{"compound": "La5AgSe8", "space_group": "I-4", "method": "r2SCAN with spin–orbit coupling", "intrinsic carrier concentration at 900 K [per cm³]": 6.3e+15}
{"compound": "ZrTi2Ni2Pd2As4", "space_group": "Pm", "method": "HSE06 with spin–orbit coupling", "intrinsic carrier concentration at room temperature [per cm³]": 1.7e+20, "intrinsic carrier concentration at 600 K [per cm³]": 2.4e+20, "intrinsic carrier concentration at 900 K [per cm³]": 3.8e+20}